DFT results

La2Pt4GaAl3 in P-4m2
functional: r2SCAN
unit cell volume (10 atoms): 195.0 Å³

Hf3VFe8 in R3m, no. 160
functional: r2SCAN
unit cell volume (hexagonal axes): 506.5 Å³
number of atoms in the cell: 36

NaLuO2 in I41/amd
functional: LAK
unit cell volume (16 atoms): 207.6 Å³

Li8TaNb7O24 in R3, no. 146
functional: PBE0
unit cell volume (hexagonal axes): 1262 Å³
number of atoms in the cell: 120

TaW in Cmmm
functional: PBEsol
unit cell volume (4 atoms): 66.09 Å³

LiLa2S3 in C2/m, no. 12
functional: r2SCAN
unit cell volume: 580.3 Å³
number of formula units Z: 4

rock-salt LaSb in Fm-3m
functional: r²SCAN+D4
unit cell volume (8 atoms): 280.0 Å³
volume per atom: 35.00 Å³

Ru3Al2Ge3 in P-1
functional: r2SCAN
unit cell volume: 238.1 Å³
number of atoms in the cell: 16

ZrTiPd2 in P4/mmm, no. 123
functional: r2SCAN
unit cell volume: 68.09 Å³
number of formula units Z: 1
volume per atom: 17.02 Å³

lucabindiite (KAs4O6Cl)
functional: HSE06+D3
unit cell volume (12 atoms): 205.8 Å³

zinc-blende CdSe
functional: WC
unit cell volume (Z = 4): 224.3 Å³

LiAuTe in P6_3mc, no. 186
functional: PBEsol+D3(BJ)
unit cell volume (Z = 2): 125.2 Å³
volume per atom: 20.86 Å³

rock-salt InN in Fm-3m
functional: r2SCAN
unit cell volume (Z = 4): 101.0 Å³

hexagonal LiIO3
functional: r2SCAN
unit cell volume (10 atoms): 133.6 Å³

HoNi2B2C in I4/mmm, no. 139
functional: SevenNet-0 (machine-learned potential)
unit cell volume (Z = 2): 129.3 Å³
volume per atom: 10.77 Å³

In3GaAs3P in Pmm2, no. 25
functional: HSE06
unit cell volume: 210.2 Å³
number of formula units Z: 1

ZrP2 in P6/mmm, no. 191
functional: WC
unit cell volume (3 atoms): 48.69 Å³

CdSi in Cmcm
functional: r²SCAN+SOC
unit cell volume: 179.0 Å³
number of atoms in the cell: 8

PtPO2F6 in Cmmm, no. 65
functional: HSE06+D3(BJ)
unit cell volume: 267.3 Å³
number of formula units Z: 2
volume per atom: 13.37 Å³

CoPtNi2Si5 in P3m1, no. 156
functional: r2SCAN
unit cell volume (Z = 1): 119.7 Å³

Cu2Cd3Sn3O8 in P4mm, no. 99
functional: PBE+D3(BJ)
unit cell volume: 226.3 Å³
number of formula units Z: 1

Ga3Al2As3P2 in Cm, no. 8
functional: GFN1-xTB (tight binding)
unit cell volume: 449.9 Å³
number of atoms in the cell: 20

CuNiAuIn2 in Cm
functional: PBEsol
unit cell volume (Z = 2): 170.9 Å³

MgLaPt2Al2 in P-3m1, no. 164
functional: SevenNet-l3i5 (machine-learned potential)
unit cell volume (6 atoms): 119.3 Å³

AlHfVO6 in Pc, no. 7
functional: r2SCAN
unit cell volume (Z = 4): 357.1 Å³

BaAu in Pm-3m
functional: r2SCAN
unit cell volume (2 atoms): 63.44 Å³
volume per atom: 31.72 Å³

Ti9Zn6Sn2N6 in P-1, no. 2
functional: r2SCAN
unit cell volume: 311.2 Å³
number of atoms in the cell: 23

Ge4SSe3 in P2_1, no. 4
functional: rev-vdW-DF2
unit cell volume: 364.9 Å³
number of atoms in the cell: 16

HfMnNi4 in F-43m, no. 216
functional: r2SCAN
unit cell volume: 302.9 Å³
number of atoms in the cell: 24
volume per atom: 12.62 Å³

Ce2STeH2 in P-3m1, no. 164
functional: SevenNet-l3i5 (machine-learned potential)
unit cell volume (Z = 1): 113.3 Å³
volume per atom: 18.88 Å³

Na6SeS5 in P31m, no. 157
functional: r²SCAN+rVV10
unit cell volume: 267.7 Å³
number of atoms in the cell: 12
volume per atom: 22.31 Å³

TiPd3Zn4 in P4/mmm, no. 123
functional: SevenNet-0 (machine-learned potential)
unit cell volume (Z = 1): 118.1 Å³